r²SCAN predicts that Ca2Pd6P (R-3m) has a position of the reflectivity dip of 600 nm and a R at the reflectance dip of 43 %.
r²SCAN+rVV10 gives InSn2Bi (P4/mmm) a position of the reflectivity dip of 560 nm and a R at the reflectance dip of 77 %.